Computed values

CoNb$_2$Si$_2$ (Immm) / DFT (r2SCAN) / mean interband ε″ (800–2500 nm): 31
MnSc$_2$Si$_2$Ti (P$\bar{4}$m2) / DFT (r2SCAN) / mean interband ε″ (800–2500 nm): 27
GaGePd$_6$ (P4/mmm) / DFT (r2SCAN) / mean interband ε″ (800–2500 nm): 35
Au$_2$Zn$_2$Zr (Cmcm) / DFT (r2SCAN) / mean interband ε″ (800–2500 nm): 36
Au$_5$K$_3$Tl (Imma) / DFT (r2SCAN) / mean interband ε″ (800–2500 nm): 23
ordered TiNi$_2$Ga$_{0.5}$Al$_{0.5}$ (P$\bar{3}$m1) / DFT (r2SCAN) / mean interband ε″ (800–2500 nm): 21
La$_5$Sn$_5$Zn$_2$ (C2/m) / DFT (r2SCAN) / mean interband ε″ (800–2500 nm): 29
Al$_3$Mo$_2$V$_2$ (R$\bar{3}$m) / DFT (r2SCAN) / mean interband ε″ (800–2500 nm): 43
Ge$_3$Ir$_2$Mo (Pmc2$_1$) / DFT (r2SCAN) / mean interband ε″ (800–2500 nm): 31
GePSc$_4$Se$_2$ (P2/m) / DFT (r2SCAN) / mean interband ε″ (800–2500 nm): 5.1
CuIrTi (Cmcm) / DFT (r2SCAN) / mean interband ε″ (800–2500 nm): 40
ordered LaAu$_2$Ge$_{0.5}$Si$_{1.5}$ (P$\bar{4}$m2) / DFT (r2SCAN) / mean interband ε″ (800–2500 nm): 31
Ag$_6$AuSn (Pmm2) / DFT (r2SCAN) / mean interband ε″ (800–2500 nm): 51
NiP$_2$Y (P4/nmm) / DFT (r2SCAN) / mean interband ε″ (800–2500 nm): 46
GeZnZr$_2$ (P2$_1$/m) / DFT (r2SCAN) / mean interband ε″ (800–2500 nm): 21
Ag$_3$Ga$_8$Y$_3$ (Immm) / DFT (r2SCAN) / mean interband ε″ (800–2500 nm): 39